DFT results

Compound & Symmetry & Case & measured & Method & Remark & Result \\
\hline
orthorhombic CaTiO$_3$ & Pnma & - & smallest direct gap 3.5 eV (orthorhombic perovskite, Gamma-Gamma, approximate) & HSE06 & - & calculated min. direct gap 3.92 eV \\
hexagonal LuGa$_2$ & P6/mmm & - & - & r2SCAN & - & net spin moment 0.00 μ_B/atom \\
rhombohedral Rb$_2$TiSb$_2$S$_6$ & R$\bar{3}$ & - & - & r²SCAN+rVV10 & - & calculated density 3.61 g/cc; energy above the convex hull of competing phases 21 meV atom⁻¹; cohesive energy (E$_{coh}$) 3.81 eV atom⁻¹ \\
triclinic Sc$_{16}$O$_{21}$ & P$\bar{1}$ & - & - & r2SCAN & - & calculated density 3.67 g/cc; energy above the convex hull of competing phases 47 meV atom⁻¹ \\
B2 ScAg & Pm$\bar{3}$m & +3% axial strain along [001] at fixed cross-section & - & PBEsol & - & DOS within ~0.2 eV of E$_F$ 0.853 states/eV per atom; average Fermi velocity 4.358 10⁵ m/s; unscreened plasma energy averaged over polarisation directions 4.935 eV; unscreened plasma energy in the basal plane 4.889 eV; c-axis Drude plasma frequency 5.026 eV; direction-averaged ρλ 10.40 10⁻¹⁶ Ω m² \\
HgSb3 & Pm-3m & - & - & LDA & - & wavenumber of the lowest-lying optical phonon at the Brillouin zone centre (negative if imaginary) -52.84 cm-1 \\
trigonal LiCoSeS & P3m1 & - & - & r2SCAN & - & calculated density 4.76 g/cc; energy above the convex hull of competing phases 32 meV atom⁻¹; cohesive energy (E$_{coh}$) 3.75 eV atom⁻¹ \\
NaNSiO & R3m & - & - & PBEsol & without LO-TO splitting & maximum zone-center phonon frequency (no LO-TO splitting) 1314 cm-1 \\